DFT (r2SCAN) gives tetragonal TiPd₅Al in P4/mmm (remark: metallic, and in good metals electrons carry most of the heat) a bulk modulus divided by modulus of rigidity of 2.35, a longitudinal wave speed c_L of 5.31 km s⁻¹, a S-wave velocity V_S of 2.77 km s⁻¹, an average sound velocity of 3.10 km s⁻¹, a θ_D of 372 K and a minimum lattice thermal conductivity κ_min of 0.98 W/m·K.
DFT (r2SCAN) predicts that trigonal Ti₃CSbN in P-3m1 has an energy width ΔE of the hyperbolic window of 0.00 eV and a mean interband ε″ (800–2500 nm) of 43.